DFT results

1. monoclinic Sr2BiTaO6 (C2/m): r²SCAN atomic volume 14.8 Å3/atom